Calculated properties

When MgBiO2Br (No. 63) is calculated with HSE06, the ΔEf is -1.68 eV/atom.